DFT results

| Crystal | Symmetry | Theory | Band gap of the bands used, in HSE06 with spin-orbit coupling [eV] |
|---|---|---|---|
| Ba5Ce4ZrO15 | C2/m | r²SCAN's bands fitted to HSE06's (with spin-orbit coupling) | 4.12 |